La5Sb2Te2 [Cmce] by r²SCAN+rVV10 → mean Bader basin volume (La) 26.2 Å³, mean Bader basin volume (Sb) 38.2 Å³, mean Bader basin volume (Te) 43.2 Å³
YScSb2 (yttrium scandium antimonide) [Pmmn] by r²SCAN+rVV10 → reflectance (450 nm) 41 %, reflectance (550 nm) 41 %, reflectance (633 nm) 43 %, reflectance (650 nm) 43 %
ScMg2Au4Zn intermetallic [R-3m] by r2SCAN → colour CIELAB (L*) 85, colour CIELAB (a*) 1, colour CIELAB (b*) 1, colour CIELAB (C*) 1
IrSbAs [P21/c], interstitial H, in the growth that favours it most by r²SCAN with HSE06 band edges → formation energy with Fermi level at valence band top (charge +1) 1.00 eV, formation energy with Fermi level at valence band top (charge -1) 3.23 eV
Ag2CuSbSe4 [I-42m] by r²SCAN+rVV10 → plasma frequency 1.00 eV, rms Fermi velocity 2.86 ×10⁵ m/s, resistivity times mean free path 147 ×10⁻¹⁶ Ω m², lowest plasma frequency 0.89 eV, highest plasma frequency 1.06 eV, resistivity times mean free path along best axis 141 ×10⁻¹⁶ Ω m²
K4U3TiS8 (potassium uranium titanium sulfide) [R-3m] by r²SCAN+rVV10 → field gradient Vzz (Ti) 2.53 ×10²¹ V/m², field gradient's asymmetry (Ti) 0.00, quadrupole coupling size (Ti) 15.1 MHz, highest NQR line (Ti) 3.24 MHz
Pb2(CO3)F2 [Pbcn] by r2SCAN (remark: without LO-TO splitting) → highest zone-center phonon 1448 cm-1
IrNiSi4 [P4/mmm] by HISS → lowest optical phonon at the zone centre (negative if imaginary) 129.9 cm⁻¹
BaCu4P2 (barium copper phosphide) [C2/m], (110) facet, 3.8 Å slab by r2SCAN → surface energy 0.94 J/m2
Pt2ZrGe (platinum zirconium germanide) [Cmcm] by r2SCAN → elastic constant (C44) 63.6 GPa, elastic constant (C55) 81.0 GPa, elastic constant (C66) 48.4 GPa
Tb9Sb5O5 [P4/n] by r2SCAN → formation energy -2.47 eV/atom
4H-silicon carbide, interstitial H atom paired with S replacing C by HSE06 (remark: shallow levels aren't counted) → lowest stable charge 1 e
K4Si2As3P [Cm] by MACE-MPA-0+D3(BJ) (machine-learned potential) → transverse speed of sound in a polycrystal 1.894 km/s, elastic Debye temperature 209.2 K
Rb2SrAs2O6 [C2/m] by r²SCAN shifted to the HSE06 gap → refractive index at long wavelengths 1.71, electronic permittivity 2.94, refractive index at 589 nm 1.74, birefringence at long wavelengths 0.034, birefringence at 589 nm 0.048, Abbe number 37
vanadium digermanide [P6222] by r2SCAN → mean Bader basin volume (V) 10.7 Å³, mean Bader basin volume (Ge) 16.3 Å³
BaS3O9 [P21] by r2SCAN → bulk over shear modulus 2.25, longitudinal sound speed 3.77 km/s, transverse sound speed 1.99 km/s, mean sound speed 2.22 km/s, Debye temperature 264 K, minimum lattice thermal conductivity 0.68 W/(m K)
ZnGa4Al2 intermetallic [P21/m] by r2SCAN → formation energy 0.12 eV/atom
C15H17F2NO [P-1] by r²SCAN+rVV10 → hole mass (at 8° from a) 3.0 m_e, hole mass (at 13° from the normal to the ac plane) 8.6 m_e
Rb4NaCd3F12 [Im-3m] by r2SCAN → colour CIELAB (L*) 21, colour CIELAB (a*) -8, colour CIELAB (b*) 16, colour CIELAB (C*) 18
ScIrAl intermetallic [Pnma] by r2SCAN → bulk modulus 139 GPa
K3WO(SH)S3 [Pmn21] by r²SCAN+rVV10 → gap slope with pressure -55.8 meV/GPa, theoretical gap slope with log volume 1.20 eV, theoretical least direct gap slope with log volume 1.20 eV, hydrostatic bulk modulus 21.6 GPa
Cd3ZnSTe3 [R3m] by PBEsol → lowest optical phonon at the zone centre (negative if imaginary) 23.71 cm⁻¹, onset of strong absorption (10 per μm) 2.175 eV, reflectance at 589 nm 30.05 %, refractive index at 589 nm 3.374, extinction coefficient at 589 nm 0.403, refractive index at 193 nm 1.465
CI4 [C2/c] by rVV10 → volume 37.2 Å³/atom
CaSrSeTe [R3m] by PBEsol (remark: without LO-TO splitting) → highest zone-center phonon 207 cm-1
LiMgPdSn-type CrFeCoGe, biaxially strained by -1.6% in the (001) plane by HSE12s → theoretical band gap 0.00 eV
Hf5N4 [R-3m], (10-11) surface, 8.2 Å film by r2SCAN (remark: doubtful: the cells may differ in a second way, such as a distortion that only some of them made, so their differences needn't come from the stated change) → density of states within about 0.2 eV of the Fermi level 0.387 states/eV per atom
Ba2Ag2NiO2Se2(001) surface [I4/mmm], terminated by a half-occupied layer of Se, with Ba beneath, from the bulk band edges by r2SCAN → surface electron affinity 4.32 eV
RhPd3 intermetallic [I4/mmm] by r2SCAN → volume 14.8 Å³/atom
Li4IrTcO6 (lithium iridium technetium oxide) [C2] by r2SCAN → field gradient Vzz (Tc) 6.03 ×10²¹ V/m², field gradient's asymmetry (Tc) 0.91, quadrupole coupling size (Tc) 18.8 MHz, highest NQR line (Tc) 2.91 MHz
VRhSb (vanadium rhodium antimonide) [F-43m] by r2SCAN → volume 18.6 Å³/atom
MgRh2O4(100) covered by Y2BiO2(001) by r²SCAN+rVV10 → shortest distance across 2.20 Å, interface dipole -1.20 eV
ScMg2 [Cmcm] by r2SCAN → interband ε2 (0.5 eV) 68, interband ε2 (0.75 eV) 52, interband ε2 (1 eV) 44, interband ε2 (1.25 eV) 25, interband ε2 (1.5 eV) 19, interband ε2 (2 eV) 16